According to r2SCAN, Li2BaU2S7 [I4/mmm, #139] has an E above hull of 41 meV/atom, an atomization energy per atom of 4.79 eV/atom, a crystal density of 4.88 g/cm³ and a formation energy per atom including spin-orbit coupling of -1.738 eV/atom.
At the r²SCAN+rVV10 level, K2SCl4 [I4/mmm, #139] shows an E above hull of 61 meV/atom, an atomization energy per atom of 2.85 eV/atom and a crystal density of 2.13 g/cm³.
At the r²SCAN+U+rVV10 level, CrHBr4 [C2/c, #15] shows an E above hull of 59 meV/atom and a crystal density of 3.68 g/cm³.
At the r2SCAN level, AgTeO4 [Cccm, #66] shows an E above hull of 80 meV/atom, an atomization energy per atom of 3.40 eV/atom, a crystal density of 5.70 g/cm³ and a formation energy per atom including spin-orbit coupling of -0.634 eV/atom.
At the r2SCAN level, V4Co5Sb5 [I-4] shows an E above hull of 0.0 meV/atom, an atomization energy per atom of 4.17 eV/atom, a crystal density of 7.85 g/cm³ and a formation energy per atom including spin-orbit coupling of -0.233 eV/atom.
According to r²SCAN+rVV10, C5H5CdCl3N4 [P2_1/c, #14] has an E above hull of 219 meV/atom, an atomization energy per atom of 4.45 eV/atom and a crystal density of 2.37 g/cm³.
At the r2SCAN level, NaCuCdS2 [P3m1, #156] shows an E above hull of 12 meV/atom, an atomization energy per atom of 3.19 eV/atom and a crystal density of 4.36 g/cm³.
At the r2SCAN level, Na3Y3HfS8 [R-3m, #166] shows an E above hull of 0.0 meV/atom, an atomization energy per atom of 5.12 eV/atom, a crystal density of 3.61 g/cm³ and a formation energy per atom including spin-orbit coupling of -2.078 eV/atom.
At the r2SCAN level, titanium(IV) sulfate (Ti(SO4)2) [R3, #146] shows an E above hull of 22 meV/atom, an atomization energy per atom of 4.88 eV/atom and a crystal density of 2.66 g/cm³.
At the r2SCAN level, NaMgIrH6 [P-43m] shows an E above hull of 0.0 meV/atom, an atomization energy per atom of 3.13 eV/atom, a crystal density of 5.02 g/cm³ and a formation energy per atom including spin-orbit coupling of -0.470 eV/atom.
According to r2SCAN, Bi2ScO4Cl [P4/mmm, #123] has an E above hull of 19 meV/atom, an atomization energy per atom of 4.79 eV/atom, a crystal density of 7.40 g/cm³ and a formation energy per atom including spin-orbit coupling of -2.026 eV/atom.
At the r2SCAN level, sodium thioantimonite (Na3SbS3) [P2_13, #198] shows an E above hull of 8 meV/atom, an atomization energy per atom of 3.13 eV/atom, a crystal density of 2.93 g/cm³ and a formation energy per atom including spin-orbit coupling of -1.041 eV/atom.
According to r2SCAN, Ac2NHTe [I-4m2, #119] has an E above hull of 0.0 meV/atom, an atomization energy per atom of 4.81 eV/atom, a crystal density of 8.09 g/cm³ and a formation energy per atom including spin-orbit coupling of -1.514 eV/atom.
At the r²SCAN+rVV10 level, Cs2K2SI2 [I4/mmm, #139] shows an E above hull of 84 meV/atom, an atomization energy per atom of 2.83 eV/atom, a crystal density of 3.12 g/cm³ and a formation energy per atom including spin-orbit coupling of -1.483 eV/atom.
According to r2SCAN, Co3Si7 [Im-3m] has an E above hull of 125 meV/atom, an atomization energy per atom of 4.92 eV/atom and a crystal density of 5.01 g/cm³.
At the r²SCAN+rVV10 level, HgIn2Te2Se2 [P1, #1] shows an E above hull of 10 meV/atom, an atomization energy per atom of 2.82 eV/atom, a crystal density of 6.28 g/cm³ and a formation energy per atom including spin-orbit coupling of -0.471 eV/atom.
According to r²SCAN+rVV10, lithium yttrium borohydride (LiY(BH4)4) [P-42m, #111] has an E above hull of 15 meV/atom, an atomization energy per atom of 3.44 eV/atom and a crystal density of 1.24 g/cm³.
According to r²SCAN+rVV10, C15H15NO6S [P-1, #2] has an E above hull of 240 meV/atom, an atomization energy per atom of 4.93 eV/atom and a crystal density of 1.53 g/cm³.
At the r2SCAN level, BiGaCrO6 [P4_2nm, #102] shows an E above hull of 157 meV/atom, an atomization energy per atom of 4.46 eV/atom, a crystal density of 7.19 g/cm³ and a formation energy per atom including spin-orbit coupling of -1.554 eV/atom.
According to r²SCAN+rVV10, GdPdBi [F-43m] has an E above hull of 0.0 meV/atom, an atomization energy per atom of 4.78 eV/atom, a crystal density of 10.47 g/cm³ and a formation energy per atom including spin-orbit coupling of -0.990 eV/atom.
According to r²SCAN+rVV10, Sr5N2Se2 [C2/m, #12] has an E above hull of 67 meV/atom, an atomization energy per atom of 4.15 eV/atom and a crystal density of 4.42 g/cm³.
At the r²SCAN+U level, Cs2LiMo3F12 [R-3m, #166] shows an E above hull of 10 meV/atom and a crystal density of 4.25 g/cm³.
According to r²SCAN+rVV10, CsMgAs [P4/nmm] has an E above hull of 0.0 meV/atom, an atomization energy per atom of 2.74 eV/atom and a crystal density of 4.25 g/cm³.
At the r2SCAN level, Ca2AuP [Fm-3m, #225] shows an E above hull of 89 meV/atom, an atomization energy per atom of 3.78 eV/atom, a crystal density of 5.66 g/cm³ and a formation energy per atom including spin-orbit coupling of -1.020 eV/atom.